Computed values

[r2SCAN] TiSiC2 (space group No. 160): cell volume V (hexagonal axes) = 140.8 Å³, number of atoms in the cell = 12
[r2SCAN] RbInW2O8 (space group No. 164): cell volume V = 226.7 Å³, number of atoms in the cell = 12, volume per atom = 18.89 Å³
[PET-OMAD-S (machine-learned potential)] WMoPt2 (space group I4/mmm): cell volume V (8 atoms) = 119.5 Å³
[HSE06] Ni8AuInSn2 (space group No. 156): cell volume V (12 atoms) = 160.8 Å³
[HSE06] BaCaRuInO6 (space group No. 216) (remark: not the ground state): cell volume V (40 atoms) = 527.9 Å³, volume per atom = 13.20 Å³
[r2SCAN+rVV10] TiTaBi2 (space group No. 129): cell volume V = 195.5 Å³, number of atoms in the cell = 8, volume per atom = 24.44 Å³
[LDA] Hf3Zr5N8 (space group No. 156): cell volume V = 182.5 Å³, number of formula units Z = 1, volume per atom = 11.41 Å³
[PBEsol] MgAg2In (space group No. 225): cell volume V (Z = 4) = 292.8 Å³, volume per atom = 18.30 Å³